First-principles data

| Compound | Symmetry | Theory | Result |
|---|---|---|---|
| GaNiPt | P6₃/mmc | MACE-MPA-0 (machine-learned potential) | conventional cell volume 81.54 Å³; number of atoms in the cell 6 |
| PbTi₂C MAX phase | - | r²SCAN | cell volume 124.6 Å³; number of formula units Z 2 |
| GaMnCu₂ | Fm3̄m | r²SCAN | volume of the unit cell (Z = 4) 206.9 Å³ |
| YPdAgGe2 | I-4m2 | MACE-MPA-0 (machine-learned potential) | cell volume (10 atoms) 191.0 Å³ |
| L12 trinickel silicide | - | GFN1-xTB (tight binding) | unit-cell volume 50.63 Å³; number of formula units Z 1 |
| Mg2Ni6BH | P63mc | r²SCAN | unit cell volume 207.8 Å³; number of formula units Z 2 |
| ZrSi₃CGe₃ | P3m1 | GFN1-xTB (tight binding) | volume of the unit cell (8 atoms) 167.2 Å³ |
| epsilon-FeSi | P213 | PBE | cell volume (Z = 4) 88.88 Å³; volume per atom 11.11 Å³ |
| KScNb2O6 | I-42m | vdW-DF-C09 | cell volume (Z = 2) 240.5 Å³; volume per atom 12.02 Å³ |
| ScMg₄Se₅ | I4/mmm | r²SCAN | volume of the conventional unit cell 411.2 Å³; number of formula units Z 2; volume per atom 20.56 Å³ |
| thallium indium diselenide | I4/mcm | LDA | unit cell volume (Z = 4) 412.7 Å³; volume per atom 25.79 Å³ |
| VAg₂KO₄ | I4̄2m | r²SCAN | unit cell volume (Z = 2) 242.9 Å³ |
| Li3PSe4 | I-42m | PBE+D4 | cell volume (16 atoms) 357.9 Å³; volume per atom 22.37 Å³ |
| Fe₂Sr₂O₅ | Pbcm | PBEsol | volume of the unit cell (72 atoms) 924.8 Å³ |
| FeSc₆Sb₂ | P6̄2m | PBEsol | unit cell volume (Z = 1) 189.7 Å³; volume per atom 21.08 Å³ |
| Al₄Ru₅Ge | P4/mmm | r²SCAN | volume of the unit cell 132.9 Å³; number of formula units Z 1 |